Calculated properties

formula & symmetry & theory & remark & total magnetic moment per formula unit [μB] \\
\hline
CaPtGa2O5 & Pmmm & DFT-r2SCAN & - & 0.23 \\
YAsS & Pnma & r2SCAN+rVV10 & - & 0.00 \\
BaS$_3$ & P2$_1$2$_1$2 & r2SCAN+rVV10 & - & 0.00 \\
TlYTe$_4$ & P4/nbm & r2SCAN+rVV10 & - & 0.00 \\
Zr$_2$SnS$_6$ & P3m1 & r2SCAN+rVV10 & - & 0.00 \\
KTa$_5$Ru$_4$Se$_2$ & P4/mmm & r2SCAN+rVV10 & the magnetic order is undecided & 0.26 \\
SrBiI & P4/nmm & DFT-r2SCAN & - & 0.00 \\
vacancy-ordered double perovskite Rb$_2$TiCl$_6$ & - & HSEsol & - & 0.00 \\